crystal; symmetry; system; functional; binding energy of the lowest direct exciton [eV]; energy of the lowest bright exciton [eV]; refractive index at 589 nm with excitons; lab value
HfGeO4; Cm, monoclinic; -; G0W0+BSE; 0.654; 4.513; 1.949; -
Xe; Fm-3m; at 4 GPa; HSE06+BSE; 0.578; 6.976; 1.897; Xe (solid, Fm-3m) at ambient pressure: exciton binding energy = 1 eV (single crystal, n=1 Frenkel exciton), refractive index = 1.485 (at 589 nm, 80 K)